{"compound": "Cs2NiO6Te", "space_group": "P-3m1", "method": "r²SCAN-L", "unit cell volume [Å³]": 182.5, "number of atoms in the cell": 10}
{"compound": "Au3Ba2In4Sn", "space_group": "P-4m2", "method": "r²SCAN", "cell volume [Å³]": 270.8, "number of formula units Z": 1}
{"compound": "AsBi2Y3", "space_group": "P-3m1", "method": "r²SCAN", "volume of the conventional unit cell (Z = 1) [Å³]": 174.7}
{"compound": "NaPd4P2", "space_group": "Cmmm", "method": "r²SCAN", "conventional cell volume (14 atoms) [Å³]": 219.7, "volume per atom [Å³]": 15.69}
{"compound": "Mn7NbO12", "space_group": "Cm", "method": "PBE+U", "unit cell volume [Å³]": 452.0, "number of atoms in the cell": 40, "volume per atom [Å³]": 11.30}
{"compound": "Al4As3N", "space_group": "Pmm2", "method": "HSE03", "conventional cell volume (Z = 1) [Å³]": 152.2}
{"compound": "SrAg4In", "space_group": "F-43m", "method": "r²SCAN", "cell volume V (Z = 4) [Å³]": 514.5}
{"compound": "Co4NiTa", "space_group": "F-43m", "method": "r²SCAN", "unit cell volume [Å³]": 285.8, "number of atoms in the cell": 24}
{"compound": "AlO3V", "space_group": "R3c", "method": "r²SCAN+U", "unit cell volume (hexagonal axes, 30 atoms) [Å³]": 279.9, "volume per atom [Å³]": 9.330}
{"compound": "Cu3La3Ni", "space_group": "Imm2", "method": "r²SCAN", "volume of the unit cell (Z = 2) [Å³]": 321.0, "volume per atom [Å³]": 22.93}
{"compound": "Pd3Ag", "space_group": "Cmmm", "method": "MACE-MPA-0 (machine-learned potential)", "volume of the conventional unit cell [Å³]": 128.2, "number of atoms in the cell": 8, "volume per atom [Å³]": 16.03}
{"compound": "IrSbTh", "space_group": "P63mc", "method": "r²SCAN", "unit cell volume (6 atoms) [Å³]": 144.6}
{"compound": "PdPt5V4", "space_group": "P4/mmm", "method": "r²SCAN", "unit-cell volume [Å³]": 143.7, "number of formula units Z": 1}
{"compound": "Cu2InAlO4", "space_group": "Imm2", "method": "PBEsol", "volume of the conventional unit cell (32 atoms) [Å³]": 376.9}
{"compound": "Rb2AgInBr6", "space_group": "Fm-3m", "method": "PBEsol", "cell volume (Z = 4) [Å³]": 1280, "volume per atom [Å³]": 32.00}
{"compound": "GaC3N5", "space_group": "P21/c", "method": "r²SCAN+rVV10", "unit cell volume (Z = 4) [Å³]": 350.3, "volume per atom [Å³]": 9.730}